Simulation summary

ZrCrCN (R3m, rhombohedral) was studied in HSE06 (remark: not the ground state), where its density of states within about 0.2 eV of the Fermi level equals 0.108 states/eV per atom, its spin polarisation near the Fermi level equals 50.88 %, its shear modulus (Hill average) equals 181.0 GPa, its Young's modulus (Hill average) equals 430.1 GPa, its elastic constant C11 equals 505.9 GPa and its elastic constant C12 equals 120.7 GPa.
Ba5TeSe4 (Immm, orthorhombic) was studied in r2SCAN+D3(BJ) (remark: doubtful: it includes the strain energy of another functional's geometry), where its formation energy equals -2.34 eV per atom.
Within r2SCAN+SOC, TiKHF6 (P1, triclinic) is found to have a valence spin splitting of 4 meV and a conduction spin splitting of 0.00 meV.
BaP10 (Cmc21, orthorhombic) was studied in r2SCAN+SOC, where its undoped carriers of each sign (900 K) equals 5.6e+16 per cm³.
Within r²SCAN, Mn12Nd (I-4m2, tetragonal) is found to have a mean interband ε2 from 800 to 2500 nm of 35.
Co7Zr (P-6m2, hexagonal) was studied in r²SCAN, where its elastic constant C44 equals 47.19 GPa and its largest spin moment on one atom equals 1.913 μB.
PdGeSe3 (C2/m) (at 300 K) was studied in r2SCAN+rVV10, where its lattice thermal conductivity (a) equals 1.1 W/(m K), its lattice thermal conductivity (b) equals 20 W/(m K) and its lattice thermal conductivity (c) equals 1.1 W/(m K).
A Zn-site vacancy (V_Zn) in ZnMg3Te4 (P-43m, cubic) (optimal growth conditions for forming the defect) was studied in r2SCAN+rVV10 with HSE06 band edges, where its formation energy with Fermi level in mid gap equals 1.29 eV.
Within r2SCAN+rVV10, Mn2Au(110) (I4/mmm) on KDyS2(0001) (R-3m) is found to have a shortest distance across of 3.52 Å and an interface dipole of 2.69 eV.
Within r2SCAN+U, TiVF6 (R-3) is found to have a mean spins with what they induce (V) of 3 μB.
Ga2AlB3N6 (P-62m) was studied in HSE06+D3 (remark: doubtful), where its hole mass (harmonic mean over directions) equals 0.692 m_e.
AgLiSO4 (I-4, tetragonal) was studied in r2SCAN+D3(BJ), where its static dielectric constant equals 5.4.
FeCaSrBaS6 (F-43m, cubic) was studied in PBEsol, where its formation energy equals -1.18 eV per atom.
Within LDA, the Al6Ru2Ni3 (101) surface (Immm, orthorhombic) (nonmagnetic calculation) is found to have a work function of 4.50 eV.
Within r2SCAN+rVV10, a-SiMgOxNy (Si:Mg = 94:6, O:N = 27:73) (remark: a learned potential made the glass) is found to have a density of 2.87 g/cm³.
SnPd6Mn2 (P-1, triclinic) was studied in r²SCAN, where its states at the Fermi level per eV per atom of its element (Mn 3d) equals 0.21, its states at the Fermi level per eV per atom of its element (Pd 4d) equals 0.22, its states at the Fermi level per eV per atom of its element (Sn 5s) equals 0.096 and its states at the Fermi level per eV per atom of its element (Sn 5p) equals 0.40.